Computed values

Task: estimate the r2SCAN with HSE06 band edges result for a native Si interstitial (Si_i) in Ca4SiN4 in #14 (in the growth that favours it most) (remark: further charges may be stable).
Answer: formation energy with Fermi level in mid gap 3.15 eV

Q: What does r2SCAN+rVV10 with HSE06 band edges give for a Li-on-Sr substitution (LiSr) in In2Sr3P4 in #58 (site 4g at 0.29 0.2 0, in the growth that favours it most)?
A: The formation energy with Fermi level in mid gap is 1.09 eV.